Calculated properties

Compound	Space group	Case	Functional	Remark	Result
Mn<sub>2</sub>ZnC	R-3m, no. 166	-	PBEsol+DMFT	-	largest local d moment surviving at long times in the paramagnet 1.851 μB; largest instantaneous d-shell magnetic moment 2.559 μB
CaFe<sub>2</sub>Ni<sub>3</sub>	P6/mmm, no. 191	-	DFT (r2SCAN)	-	formation energy per atom -0.08 eV/atom
beta-Si3N4	P63/m	Ag on Si's site	r2SCAN with HSE06 band edges	-	E(2−/3−) - E<sub>VBM</sub> 3.43 eV; E<sub>CBM</sub> - E(2−/3−) 2.34 eV
Co2Fe3Ti(PO4)6	R3	-	hybrid DFT (HSE06)	-	maximum absolute site-projected moment within Fe spheres 4.03 μB; maximum absolute site-projected moment within Co spheres 3.16 μB
La<sub>3</sub>Al<sub>4</sub>Si<sub>4</sub>	Immm, no. 71	-	DFT (r2SCAN)	-	reflectance trough wavelength 420 nm; dip reflectivity R<sub>dip</sub> 47 %
Ru<sub>3</sub>FeGa<sub>2</sub>	P4/mmm, no. 123	Os<sub>Fe</sub> defect, 1 in 4	PBEsol+DMFT	-	largest local d moment surviving at long times in the paramagnet 2.434 μB; largest instantaneous d-shell magnetic moment 2.728 μB
Ag<sub>2</sub>CdSnSe<sub>2</sub>S<sub>2</sub>	Fmm2, no. 42	Vac<sub>S</sub> defect	r2SCAN+rVV10 with HSE06 band edges	further charges may be stable	E(2+/0) - E<sub>VBM</sub> 0.12 eV; E<sub>CBM</sub> - E(2+/0) 0.78 eV
Y contact on GaSb(110)	-	-	DFT (r2SCAN)	-	interfacial energy σ -2.79 J/m2